compound & symmetry & case & functional & median free path (heat carriers) [nm] & median speed (heat carriers) [km/s] & median lifetime (heat carriers) [ps] \\
\hline
Y$_3$BiO$_7$ & P$\bar{1}$, triclinic & at 300 kelvin & r²SCAN & 49 & 3.2 & 13 \\